Simulation summary

Q: What does PBE give for CsCl-type CsBr in Pm-3m (at 8 GPa)?
A: The direction-averaged hole mass mh (harmonic mean) is 0.726 mₑ.

Q: What does r²SCAN give for Na₃BO₃ in P-62m?
A: The total magnetic moment per atom is 0.00 μ_B/atom.

Task: estimate the an independent-particle absorption spectrum (r2SCAN+rVV10, shifted to HSE06's gap) result for RbIBr₂ in Pnma.
Answer: refractive-index anisotropy at 589 nm 0.928, RI at 589 nm 2.29 and theoretical optical absorption edge minus bandgap 0.03 eV

Task: estimate the r²SCAN result for Y₂Rh₃Ir₂B₄ in Fmmm.
Answer: enthalpy of formation -0.79 eV per atom

Task: estimate the PBE result for Ti₂RuSn in F-43m.
Answer: mass per unit volume 7.85 g/cm³, formation energy ΔEcp relative to the most competing phases 193 meV per atom, E_coh per atom 5.48 eV per atom and electronic DOS g(EF) 0.54 per eV per atom

Task: estimate the PBE result for hexagonal NbB₂.
Answer: density of states within about 0.2 eV of the Fermi energy 0.340 states/eV per atom and ⟨vF⟩ 8.169 10⁵ m/s

Task: estimate the r²SCAN result for TbNiC₂ in Amm2.
Answer: mass per unit volume 8.24 g/cm³, formation energy ΔEcp relative to the most competing phases -89 meV per atom and electronic DOS g(EF) 0.28 per eV per atom

Task: estimate the r²SCAN result for Ti₃C₂ in Immm.
Answer: theoretical electronic band gap 0.00 eV

Q: What does r2SCAN, of the electrons alone, at long wavelengths give for NaCdF₃ in Pnma?
A: The RI is 1.493 and the refractive index anisotropy (Δn) is 0.005.

Task: estimate the PBE result for Ce₂ScB₄ in R-3m.
Answer: modulus of elasticity in shear 43 GPa and Young modulus 110 GPa

Task: estimate the PBE result for WSiC2 in P3m1 (remark: doubtful: it includes the strain energy of another functional's geometry).
Answer: enthalpy of formation 0.22 eV per atom

Q: What does VASP (PBE+U) give for the Ba–O defect in a layer of Ga₁₇In₁₉N₃₆ of thickness 10 nm?
A: The defect level (VBM = 0) is 0.6001 eV, the electron capture barrier is 0.180 eV and the log₁₀ of the SRH-limited carrier lifetime is -8.61 s.

Q: What does PBEsol, Reuss's bound at 300 K give for Ta₂MoB₂ in P4/mbm?
A: The BR (300 K, PBEsol) is 289 GPa.

Task: estimate the PBEsol result for YTlSe2 in R-3m.
Answer: incompressibility 45 GPa

Task: estimate the PBEsol result for MnNi₂Cu₂ in I4/mmm.
Answer: total magnetic moment per atom 0.00 μ_B/atom

Q: What does r²SCAN give for LuPtPb in F-43m?
A: The enthalpy of formation is -0.93 eV per atom.